* CoWP (Pnma): r2SCAN absorption cross section per unit volume of a small sphere in water from 400 to 700 nm 10 μm²/μm³, absorption cross section per unit volume of a small sphere in water from 700 to 1350 nm 4.3 μm²/μm³
* Cu3MgSr2Ge4 (P-4m2): r2SCAN absorption cross section per unit volume of a small sphere in water from 400 to 700 nm 25 μm²/μm³, absorption cross section per unit volume of a small sphere in water from 700 to 1350 nm 6.4 μm²/μm³
* NiCo2Fe (P4/mmm): r2SCAN absorption cross section per unit volume of a small sphere in water from 400 to 700 nm 14 μm²/μm³, absorption cross section per unit volume of a small sphere in water from 700 to 1350 nm 4.8 μm²/μm³
* Co7Fe (Cmmm): r2SCAN absorption cross section per unit volume of a small sphere in water from 400 to 700 nm 15 μm²/μm³, absorption cross section per unit volume of a small sphere in water from 700 to 1350 nm 4.3 μm²/μm³
* GaTi2ScC (P4/mmm): r2SCAN absorption cross section per unit volume of a small sphere in water from 400 to 700 nm 9.9 μm²/μm³, absorption cross section per unit volume of a small sphere in water from 700 to 1350 nm 3.5 μm²/μm³
* Ir2Mg2Ge (C2/c): r2SCAN absorption cross section per unit volume of a small sphere in water from 400 to 700 nm 14 μm²/μm³, absorption cross section per unit volume of a small sphere in water from 700 to 1350 nm 6.0 μm²/μm³
* CuAgSn (F-43m): r2SCAN absorption cross section per unit volume of a small sphere in water from 400 to 700 nm 23 μm²/μm³, absorption cross section per unit volume of a small sphere in water from 700 to 1350 nm 1.2 μm²/μm³
* Mg2CeP2 (P-3m1): r2SCAN absorption cross section per unit volume of a small sphere in water from 400 to 700 nm 7.5 μm²/μm³, absorption cross section per unit volume of a small sphere in water from 700 to 1350 nm 13 μm²/μm³